Simulation summary

## double perovskite Cs$_2$NaInBr$_6$
TM results
volume of the unit cell: 1341 Å³
number of formula units Z: 4

## GdPt2In (P63/mmc)
r²SCAN results
conventional cell volume: 164.0 Å³
number of atoms in the cell: 8
volume per atom: 20.50 Å³